Simulation summary

1. KNa₂VBr₆ (space group R3): r²SCAN+U+rVV10 electron mass (in the ab plane) 7.8 m_e, electron mass (along c) 7.4 m_e
2. KLiZn₂O₃ (space group P4₂/mnm): r²SCAN+SOC r2SCAN gap with the coupling 2.45 eV
3. Rh2CrSb (space group I4/mmm): DFT-r2SCAN states at the Fermi level 0.56 per eV per atom
4. Hf₂CuAs (space group P2₁/m): DFT-r2SCAN bulk modulus 153 GPa
5. CaSeF₆ (space group C2/m): DD-RSH-CAM calculated band gap 8.6 eV
6. TaCoB3 (space group Cmcm): DFT-r2SCAN states at Fermi level with spin-orbit coupling 0.24 per eV per atom, cohesive energy with spin-orbit coupling 6.69 eV/atom
7. Mg₃B₇O₁₃Br (space group F4̄3c): DFT-r2SCAN energy above hull 0.0 meV/atom, cohesive energy 6.31 eV/atom, density 3.29 g/cm³
8. gamma-TiCu, -3% biaxial strain in the (110) plane: EAM (force field) energy relative to the unstrained cell 20.26 meV/atom, mean in-plane stress, positive in tension -7.844 GPa
9. ScSbTe3 (space group Pnma): an independent-particle absorption spectrum (r²SCAN, shifted to HSE06's gap) calculated height of the onset of absorption above the band gap 0.18 eV, birefringence at 589 nm 0.936, refractive index at 589 nm 4.94
10. Mg3Hg2Se2Te3 (space group Imm2): optPBE-vdW volume 33 Å³ per atom
11. Fe2AlVO6 (space group R3): r²SCAN+U net magnetic moment 0.8 μB per atom
12. InVO2F4 (space group P-1): r²SCAN+rVV10 formation energy -2.7 eV per atom
13. Th2TaVN6 (space group P21/c): DFT-r2SCAN electrons per atom (filled shells, Th 6d) 1.5, band centre from the valence band top (filled shells, Th 6d) -3.60 eV, electrons per atom (filled shells, Th 5f) 0.7, band centre from the valence band top (filled shells, Th 5f) -2.24 eV, electrons per atom (filled shells, Ta 5d) 2.6, band centre from the valence band top (filled shells, Ta 5d) -4.05 eV
14. Sc2Mo3O12 (space group Pbcn), Mo on Sc's site: r²SCAN with HSE06 band edges (remark: further charges may be stable) emission width at 300 K (electron capture at charge +2) 0.60 eV
15. Ni₂₅RhPt₅AuGe₃₀BAs (space group Pm), (011) slab, slab: large: RPBE adsorption energy of H2O by RPBE -0.05 eV, adsorption energy of NH3 by RPBE -0.78 eV, adsorption energy of H2O less that of NH3 by RPBE 0.73 eV
16. bcc elemental sodium: DFT-r2SCAN elastic constant C66 6.5 GPa
17. Mn₂NiO₈ (space group P3̄), 2D form, 1 layer: DFT-HSE06 net magnetic moment 0.2 μB per atom
18. ordered Ba₀.₅Sr₀.₅AgSF (space group P4mm): DFT-r2SCAN (remark: signs depend on the cell's orientation) piezoelectric strain coefficient (d15) -8.1 pC/N, piezoelectric strain coefficient (d31) -2.0 pC/N, piezoelectric strain coefficient (d33) 2.3 pC/N
19. zirconium chloride (space group I4̄2m), at 2 GPa: HSE06+D3 calculated band gap 5.5 eV
20. HgGaSCl (space group P3m1): r²SCAN+rVV10 shifted to the HSE06 gap refractive index at long wavelengths 2.44, electronic permittivity 5.95, refractive index at 589 nm 2.79, birefringence at long wavelengths 0.172, birefringence at 589 nm 0.342, onset of direct absorption at 1 per μm 2.26 eV
21. orthorhombic palladium disulfide, substitutional Cl impurity at the S site, in the growth that favours it most: r²SCAN+rVV10 with HSE06 band edges formation energy with Fermi level at valence band top (charge -1) 2.02 eV
22. titanyl fluoride (space group P4/mmm): DFT-r2SCAN distance to the next valence band 0.00 eV
23. La₂Ni₄PdSi₃ (space group P4̄m2): DFT-r2SCAN field gradient Vzz (La) -4.59 ×10²¹ V/m², field gradient's asymmetry (La) 0.50, quadrupole coupling size (La) 22.9 MHz, highest NQR line (La) 4.77 MHz, field gradient Vzz (Pd) 5.76 ×10²¹ V/m², field gradient's asymmetry (Pd) 0.00
24. P-3m1 Sc2C(0001) on Fm-3m TiN(100), fit 2: r²SCAN+rVV10 work of separation 2.37 J/m², shortest distance across 2.25 Å, contact potential 1.26 eV